DFT results

compound & space group & case & theory & remark & result \\
\hline
Sr₂GeTe₂S₂ & #11 & T/K = 300 & r²SCAN+rVV10 & - & intragrain lattice thermal conductivity along a for a grain size of 100 nm 0.51 W/m-K; phonon thermal conductivity in the b direction inside one 100 nm grain 0.54 W/m-K; lattice contribution to the thermal conductivity along c within one grain of size 100 nm 0.62 W/m-K \\
LaTaO₄ & #88 & at p = 20 GPa & Hartree-Fock & - & theoretical smallest direct gap 14.81 eV \\
C₇H₈N₄Te & #4 & at p = 3 GPa & r²SCAN+D3(BJ) & doubtful: the cell isn't fully relaxed & average volume per atom 9.0 Å³/atom \\
Ca₅Ir₃O₁₂ & #189 & - & r2SCAN meta-GGA & - & root-mean-square displacement of Ca along one axis at 0 K 0.046 angstrom; root-mean-square displacement of Ir along one axis at 0 K 0.026 angstrom; root-mean-square displacement of O along one axis at 0 K 0.053 angstrom \\
KHSe & #160 & - & GGA-PBEsol & - & elastic constant C44 9.65 GPa \\
Mn₅V(PO₄)₆ & #1 & - & r²SCAN+U & - & E_VBM − E_VBM(opposite spin) 0.05 eV; energy of the other spin channel's band edge above the conduction band minimum 0.47 eV \\
BaNpF6 & Fm-3m & - & r²SCAN shifted to the HSE06 gap & - & direct-transition absorption onset at α = 10 × 10⁴ cm⁻¹ 8.09 eV; direct optical absorption coefficient α at λ = 589 nm 0.00 per μm; ideal solar cell efficiency for a 0.5 μm thick absorber with direct absorption only 0.0 % \\
CaRuIrSi₂ & #119 & - & r2SCAN meta-GGA & - & D(E_F) 0.49 per eV per atom \\
RuV₂O₅ & #31 & - & r²SCAN+U & the magnetic order is undecided & largest atom-resolved magnetic moment 1.23 μ_B; net magnetization 0.18 T; magnitude of the spin polarization at the Fermi level 68 %; energy advantage of parallel spin alignment over the best alternative arrangement -1 meV per magnetic atom \\
Sr6N3ClF2 & P-3m1 & - & r2SCAN meta-GGA & - & theoretical energy band gap 2.02 eV \\
MgBeTe₂ & #115 & hole carriers & HSE06+SOC & - & (PF/τ)_max (300 K, abs(S) ≥ 100 μV/K) 4.5 ×10¹⁰ W/(m K² s); (PF/τ)_max (600 K, abs(S) ≥ 100 μV/K) 20 ×10¹⁰ W/(m K² s) \\
C5H9LuN2O8 & C2221 & - & r²SCAN+rVV10 & - & electron effective mass along [001] 2.7 m0; electron effective mass m_e* along the a direction 8.1 m0; effective electron mass in the b direction 28 m0 \\
ordered Na₀.₅Li₀.₅MnCl₃ & #146 & - & SCAN & - & maximum local spin moment 4.518 μ_B \\
BiSe₂ & #12 & - & optB86b-vdW & - & net spin moment 0.00 μB per atom \\
In2ZnN & Cmcm & - & N12 & - & DOS within ~0.2 eV of E_F 0.216 states/eV per atom \\
ordered In₀.₂Al₀.₈Sb & #44 & - & r²SCAN+rVV10 & - & formation energy from the elements -0.23 eV/atom \\
ZrSe2 & P63mc & - & HSE06+SOC & - & intrinsic Seebeck coefficient at 600 K with DOS scattering 650 μV/K; intrinsic Seebeck coefficient at 900 K with DOS scattering 402 μV/K \\
SrCrAsO6 & P312 & - & r²SCAN+U & - & formation energy from the elements -2.08 eV/atom \\
tetragonal PbClF (001) contacted by cubic LuPd (111) & - & - & r²SCAN+rVV10 with HSE06 band edges & this method failed a lab check: a barrier's change between two metals on one substrate & hole Schottky barrier 3.62 eV \\
o-HfO₂ & #29 & Zr on the Hf site & PBE0 & - & (0/1-) thermodynamic transition level above the valence band edge 6.08 eV \\
Zr₂Fe₇ & #12 & - & r2SCAN meta-GGA & - & rigidity modulus 64 GPa \\
LaFeF₆ & #225 & (110) biaxial strain, ε = +1.6% & HSE06 hybrid DFT & - & net spin moment 0.62 μB per atom \\
Y3ScO6 & R-3 & - & WC & - & electron effective mass 0.54 m0 \\
TiPdAl₅ & #123 & - & MS2 & doubtful: it includes the strain energy of another functional's geometry & formation energy from the elements -0.45 eV/atom \\